Calculated properties

| Compound | Symmetry | Functional | Remark | Total magnetic moment per atom [μ_B/atom] |
|---|---|---|---|---|
| Cs<sub>2</sub>NiFe(CN)<sub>6</sub> | #225 | r2SCAN+rVV10 | the magnetic order is undecided | 0.12 |
| NiFe<sub>3</sub>O<sub>5</sub>F | #5 | r2SCAN+U | - | 0.00 |
| Mn-Zn-Ga compound Mn<sub>2</sub>ZnGa | #123 | PBEsol | - | 1.30 |
| C15 TaV<sub>2</sub> | #227 | HSE06+D3 | - | 0.16 |